DFT results

VP4 in C2/c / DFT-r2SCAN / orientation-averaged linear expansion coefficient α(300 K): 7.9 10⁻⁶/K / average linear CTE (300–1000 K): 9.0 10⁻⁶/K / direction-averaged linear thermal expansivity at room temperature from a full quasi-harmonic calculation: 8.1 10⁻⁶/K / mode-averaged Grüneisen parameter ⟨γ⟩ at room temperature: 0.88 / thermal pressure coefficient at room temperature: 1.8 MPa/K / zero-point volume expansion: 0.65 % of volume
Ti3InN in Pm-3m / DFT-r2SCAN / orientation-averaged linear expansion coefficient α(300 K): 5.3 10⁻⁶/K / average linear CTE (300–1000 K): 5.8 10⁻⁶/K / direction-averaged linear thermal expansivity at room temperature from a full quasi-harmonic calculation: 5.4 10⁻⁶/K / electronic component αe of the coefficient of thermal expansion: -0.3 10⁻⁶/K / mode-averaged Grüneisen parameter ⟨γ⟩ at room temperature: 0.94 / thermal pressure coefficient at room temperature: 2.3 MPa/K